DFT results

Fe2Ga (I4/mcm, No. 140) by PBEsol+SOC -> total spin moment per formula unit 4.68 μB
Mn2CuSSe2 (P3m1, No. 156) by GGA-PBEsol (remark: another spin order may be lower) -> total spin moment per formula unit 8.34 μB